Calculated properties

With SCAN, we obtain for B1 indium mononitride a unit cell volume of 100.1 Å³, a number of formula units Z of 4 and a volume per atom of 12.51 Å³.

Calculations on tetragonal WCu$_{4}$Se$_{5}$ in I4/mmm with r²SCAN+rVV10 yield a cell volume V (Z = 2) of 376.2 Å³ and a volume per atom of 18.81 Å³.

With PET-OMat-S (machine-learned potential), we obtain for hexagonal NiRu$_{2}$Ir in P$\bar{6}$m2 a unit-cell volume (Z = 1) of 53.53 Å³.

With GGA-PBE, we obtain for tetragonal Zn$_{2}$Sr$_{2}$Sb$_{3}$As in I4mm a conventional cell volume (16 atoms) of 432.2 Å³.

Calculations on tetragonal dicalcium stannate (Ca$_{2}$SnO$_{4}$) in I4/mmm with SevenNet-l3i5 (machine-learned potential) yield a volume of the unit cell (14 atoms) of 198.8 Å³.

Calculations on rhombohedral Cu$_{2}$Fe$_{15}$Gd$_{2}$ in R$\bar{3}$m with PBE+U yield a unit-cell volume (hexagonal axes) of 759.8 Å³, a number of atoms in the cell of 57 and a volume per atom of 13.33 Å³.

With DFT-LDA, we obtain for orthorhombic lead diselenide (PbSe$_{2}$) in Pbcn a cell volume V of 357.7 Å³ and a number of atoms in the cell of 12.

Calculations on tetragonal Co$_{4}$Pr$_{2}$Ba$_{2}$O$_{11}$ in I4/mmm with PBE+U yield a volume of the unit cell of 487.5 Å³, a number of formula units Z of 2 and a volume per atom of 12.83 Å³.

Calculations on rhombohedral MgCaSe$_{2}$ in R$\bar{3}$m with GGA-PBEsol yield a cell volume (hexagonal axes) of 272.0 Å³ and a number of atoms in the cell of 12.

With r²SCAN, we obtain for tetragonal CoFeNbLiP$_{2}$ in P$\bar{4}$m2 a volume of the conventional unit cell (Z = 2) of 154.3 Å³ and a volume per atom of 12.86 Å³.

With r²SCAN, we obtain for NiPt5GeSi5 in Pm a cell volume (12 atoms) of 171.6 Å³.

Calculations on cubic carbon (C) in Fd$\bar{3}$m with GFN1-xTB (tight binding) yield a conventional cell volume of 44.53 Å³ and a number of atoms in the cell of 8.